Calculated properties

Within spin-polarised G0W0@r2SCAN (with r2SCAN+U's spin-orbit coupling added), MgCrF6 (space group R-3) (start: r²SCAN) is found to have a CBM spin splitting (G0W0+SOC, r²SCAN starting point) of 1.34 eV and a r2SCAN+G0W0+SOC separation between the conduction band edge and the lowest unoccupied d state of 0.00 eV.